compound & space group & theory & result & observed \\
\hline
CsCd5Cl11 & C2/m, no. 12 & r2SCAN+rVV10 & electron density of states mass 0.44 m_e; effective density of conduction states at 300 K 7.2e+18 per cm³; distance to the next conduction band 1.15 eV; hole mass 1.7 m_e; hole density of states mass 3.8 m_e; effective density of valence states at 300 K 1.9e+20 per cm³ & - \\
LaMo2SbO9 & C2/c, no. 15 & hybrid DFT (HSE06) & theoretical band gap 4.3 eV & - \\
Rb2Si4O9 & P63/m, no. 176 & DFT (r2SCAN) & distance to the next valence band 0.00 eV & - \\
MgYAl & P31m, no. 157 & DFT (r2SCAN) & density of states within about 0.4 eV of the Fermi level 0.327 states/eV per atom & - \\
Cu2ZnSiS4 & Pmn21 & DD-r2SCANH with spin-orbit coupling & theoretical band gap 2.9 eV & band gap = 2.99 eV (wurtz-stannite, indirect, E perpendicular to c, extrapolated to 0 K) \\
Sc5BeAl4 & P4/mmm, no. 123 & DFT (r2SCAN) & theoretical band gap 0.0 eV & - \\
Mg(SH)Cl & P63mc, no. 186 & hybrid DFT (HSE06) & theoretical least direct gap 4.82 eV; theoretical band gap with spin-orbit coupling 4.79 eV & - \\
K2Au2TiSe4 & C222, no. 21 & DFT-LDA & theoretical smallest direct gap 1.070 eV & - \\
BaTlO3 & Pm-3m, no. 221 & MACE-MPA-0 (machine-learned potential) & bulk modulus 76 GPa & - \\
Rb2Zn3S4 & Ibam, no. 72 & DFT (r2SCAN) & formation energy -1.2 eV per atom & - \\
Nd3InC & Pm-3m & DFT (r2SCAN) & formation energy -0.5 eV per atom & - \\
chromium aluminium carbide & C2/m, no. 12 & MS-PBEl & net magnetic moment 0.4 μB per atom & - \\
LaCu2In & Pmma, no. 51 & DFT (r2SCAN) & electrons per atom (filled shells, La 5d) 2.4; band centre from the Fermi level (filled shells, La 5d) -2.11 eV; electrons per atom (filled shells, La 4f) 0.2; band centre from the Fermi level (filled shells, La 4f) -1.70 eV; electrons per atom (filled shells, Cu 3d) 9.7; band centre from the Fermi level (filled shells, Cu 3d) -3.03 eV & - \\
Au2PtIn & P4/mmm, no. 123 & DFT (r2SCAN) & formation energy -0.2 eV per atom & - \\
mercuric molybdate & C2/c, no. 15 & DFT (r2SCAN) & elastic constant (C11) 248 GPa; elastic constant (C12) 85.3 GPa; elastic constant (C13) 62.0 GPa; elastic constant (C22) 80.3 GPa; elastic constant (C23) 27.0 GPa; elastic constant (C33) 112 GPa & - \\
Ba2(CO3)F2 & Pbcn, no. 60 & DFT (r2SCAN) & distance to the next valence band 0.00 eV & - \\